DFT results

Q: What does r2SCAN give for Co₂TiGe (No. 216)?
A: The metric chroma (C*) is 3, the CIE L* is 76, the CIE a* is 2, the CIE 1976 colour parameter b* is 3, the lowest plasma energy ħω_p over all polarisations is 1.77 eV and the ratio of the two largest principal plasma energies (smaller/larger) is 0.85.